Ta-Au compound TaAu5 [P-62m]
functional: r2SCAN meta-GGA
shear modulus: 47.5 GPa
Young's modulus: 131 GPa
Poisson ratio: 0.38
density: 18.6 g/cm³
hydrostatic bulk modulus: 180 GPa
universal anisotropy index: 0.71

BaZn(CN2)2 [Pbca]
functional: r2SCAN meta-GGA
static dielectric constant: 8

SrTe3O8 [P42/m], Si on Te's site
functional: r2SCAN, against HSE06's band edges
defect's acceptor level, above the valence-band top: 2.34 eV

Sc-Ru-Zn compound Sc6Ru5Zn [Immm]
functional: r2SCAN meta-GGA
interband ε2 (3 eV): 13
interband ε2 (5 eV): 12

Ba-Mg-Ag compound BaMg2Ag4 [I4/mmm]
functional: r2SCAN meta-GGA
formation energy: -0.2 eV/atom

Bi2SO6 [Cmce]
functional: HSE06 hybrid DFT
calculated band gap: 2.3 eV

PuRh2Si2 [I4/mmm], (103) surface, ending in Rh over Si
functional: r2SCAN meta-GGA
work function: 3.8 eV

calcite calcium carbonate
functional: HSE06 hybrid DFT
calculated band gap: 7.2 eV

La2MgPtO6 [P21/c], La vacancy, in the growth that favours it most
functional: r2SCAN with HSE06 band edges
remark: further charges may be stable
formation energy with Fermi level in mid gap: 0.93 eV

Cu2HgSnSe3Te [Cm]
functional: HSE06 hybrid DFT
remark: doubtful
calculated band gap: 0.3 eV

Nb3Te2 (niobium telluride) [I4/mmm], +2% biaxial strain in (001), no Poisson relaxation
functional: r2SCAN+D3(BJ)
remark: without LO-TO splitting
highest zone-center phonon: 268 cm-1

Ca-Ir-Al compound Ca3Ir4Al7 [C2/m]
functional: r2SCAN meta-GGA
shear modulus: 42.5 GPa
Young's modulus: 112 GPa
Poisson ratio: 0.31
density: 7.01 g/cm³
hydrostatic bulk modulus: 100 GPa
universal anisotropy index: 0.23

Be3HgS4 (beryllium mercury sulfide) [Cmmm]
functional: r2SCAN meta-GGA
volume: 15 Å³/atom

interface of Al0.875Ga0.125As with In0.4375Al0.5625P on a (001) GaAs substrate
functional: HSE06 + SOC
hole barrier from the first layer into the second: 0.336 eV
calculated first layer's gap: 1.965 eV
calculated second layer's gap: 2.177 eV

Co-Ir compound Co3Ir [Pmmn]
functional: r2SCAN meta-GGA
nearest neighbours (Co–Co): 2.50 Å
nearest neighbours (Co–Ir): 2.55 Å

ZrTi4N6 (zirconium titanium nitride) [Cmcm]
functional: DFT (PBEsol)
resistivity at 300 K (a): 45 μΩ cm
resistivity at 300 K (b): 75 μΩ cm
resistivity at 300 K (c): 190 μΩ cm

ScSb3Te6 [R-3m], Sc-site vacancy (V_Sc)
functional: r2SCAN+rVV10 with HSE06 band edges
emission width at 300 K (hole capture at charge 0): 0.27 eV

SrMgSi (strontium magnesium silicide) [Pnma], (100) surface plane, top layer Sr, then Mg, from the bulk band edges
functional: r2SCAN meta-GGA
surface electron affinity: 1.6 eV

ordered CdS0.25Se0.75 [R3m], +2% biaxial strain in (0001), no Poisson relaxation
functional: HSE06 hybrid DFT
mean distance to the nearest neighbour: 2.650 Å
shortest distance from Se to its first shell of neighbours: 2.683 Å
longest distance from Se to its first shell of neighbours: 2.686 Å

Ag-Sc-In compound AgSc2In [P4/mmm], keeping the MgSc2In lattice
functional: HSE06 hybrid DFT
calculated band gap: 0.0 eV

CaSnF6 (calcium tin fluoride) [R-3], positive charge carriers (holes)
functional: HSE06 + SOC
remark: The holes are so heavy that they may hop rather than move in bands, which the calculation assumes
Seebeck coefficient at 300 K (doping 1e+18 per cm³): 873 μV/K
Seebeck coefficient at 300 K (doping 1e+19 per cm³): 675 μV/K
Seebeck coefficient at 300 K (doping 1e+20 per cm³): 477 μV/K
Seebeck coefficient at 300 K (doping 1e+21 per cm³): 280 μV/K

Ta-W-Ru compound Ta3W4Ru [Pmm2]
functional: DFT (PBEsol)
elastic Debye temperature: 313.2 K

PuMnBe2H8 (plutonium manganese beryllium hydride) [P-31m]
functional: r2SCAN meta-GGA
calculated band gap: 0.4 eV

Bi2Sn2S5 (bismuth tin sulfide) [P-3m1]
functional: HSE06+D3
calculated least direct gap: 0.69 eV
calculated band gap with spin-orbit coupling: 0.16 eV
density: 6.22 g/cm³
energy above competing phases: 70 meV/atom